Simulation summary

Task: estimate the r2SCAN result for Zr3Pd2PtIn3 (11-20) (#189) (terminated by 2 In over Pd2Pt and, on the other side, terminated by In over 2 Zr).
Answer: mean surface energy 1.73 J/m² and mean tensile surface stress averaged over directions 2.5 N/m

Q: What does r2SCAN give for Ni2FeGa (111) (#225) (terminated by Ni over Ga and, on the other side, terminated by Fe over Ni)?
A: The mean surface energy is 2.10 J/m² and the mean tensile surface stress averaged over directions is 1.4 N/m.